Calculated properties

r2SCAN+rVV10 gives Rb₂PuO₂Br₄ (C2/m) a total magnetic moment of 2.00 μB per formula unit.
r2SCAN+U+rVV10 gives Cu₅FeO₈ (F4̄3m) a total magnetic moment of 3.00 μB per formula unit.
PBEsol gives FeNi₂ZnAl₂ (Pm) a total magnetic moment of 0.36 μB per formula unit.
PBE predicts that gupeiite (Fe₃Si) has a total magnetic moment of 4.95 μB per formula unit.
MS-PBEl predicts that PrMn₂Ge₂ (I4/mmm) (remark: other calculations of this phase find no net moment) has a total magnetic moment of 6.26 μB per formula unit.
r2SCAN gives MgAlON (Pca2₁) a total magnetic moment of 0.00 μB per formula unit.
PBE gives vacancy-ordered double perovskite Cs₂GeCl₆ (Fm3̄m) a total magnetic moment of 0.00 μB per formula unit.
HSE06 gives Hf₂ZrO₆ (P4₂/mnm) a total magnetic moment of 0.00 μB per formula unit.
AM05 gives TiCoGe (P6̄2m) a total magnetic moment of 0.00 μB per formula unit.
r2SCAN gives KAc₄AsTe₄ (R3̄m) a total magnetic moment of 0.00 μB per formula unit.
PBEsol predicts that ThCr2Si2-type SrCo₂Si₂ has a total magnetic moment of 0.00 μB per formula unit.
r2SCAN+U predicts that KLi₂CeBr₆ (R3) has a total magnetic moment of 1.0 μB per formula unit.
r2SCAN+rVV10 gives Rb₂NaCu₂Br₆ (C2/m) a total magnetic moment of 1.00 μB per formula unit.
r2SCANh gives Rb₄Ra₂SnAs₄ (Cc) a total magnetic moment of 0.00 μB per formula unit.
PBE+U predicts that GdCu₁₀P₄ (C2/m) (remark: another spin order may be lower) has a total magnetic moment of 7.15 μB per formula unit.
r2SCAN+U gives MgCoTeO₆ (P312) a total magnetic moment of 0.00 μB per formula unit.
r2SCAN predicts that Pb₃CrO₄F (I4/mcm) has a total magnetic moment of 0.00 μB per formula unit.
r2SCAN gives Mn2SiO5 (C2/c) a total magnetic moment of 0.00 μB per formula unit.
PBEsol+SOC gives FeCoPt (I4mm) a total magnetic moment of 4.64 μB per formula unit.
r2SCAN gives Sr₂ZnRuO₆ (I4/m) a total magnetic moment of 2.0 μB per formula unit.
r2SCAN+rVV10 predicts that CuSbTe₂ (R3̄m) has a total magnetic moment of 0.00 μB per formula unit.
PBEsol+SOC predicts that Pt₄NiAu (P4/mmm) has a total magnetic moment of 1.19 μB per formula unit.
r2SCAN gives Li₂Ni₃GaO₆ (C2) (remark: another spin order may be lower) a total magnetic moment of 5.00 μB per formula unit.
HSEsol predicts that TlMg₃Cd₄Zn₈Se₁₆ (P4̄2m) has a total magnetic moment of 0.00 μB per formula unit.
r2SCANh predicts that RbSr₃Cu₁₁AuO₁₆ (Imm2) (remark: the magnetic order is undecided) has a total magnetic moment of 1.00 μB per formula unit.
r2SCAN predicts that RbBa₃O₂ (P2₁/m) has a total magnetic moment of 0.00 μB per formula unit.
r2SCAN predicts that V₂MnRu₃ (P4/mmm) (remark: not the ground state) has a total magnetic moment of 4.66 μB per formula unit.
r2SCAN+rVV10 gives V₃O₂Te₄ (C2/m) (remark: the magnetic order is undecided) a total magnetic moment of 5.36 μB per formula unit.
SOGGA11 gives CaMo2O4 (I41/amd) a total magnetic moment of 0.00 μB per formula unit.
WC gives GdCuOSe (P4/nmm) (remark: other calculations of this phase find no net moment) a total magnetic moment of 7.0 μB per formula unit.
r2SCAN predicts that Ba₃Mo₂O₇ (I4/mmm) has a total magnetic moment of 0.00 μB per formula unit.
PBE gives TiW3Co8 (P-4m2) (remark: doubtful: the run may have ended in a false, metastable or unconverged electronic or spin state) a total magnetic moment of 0.00 μB per formula unit.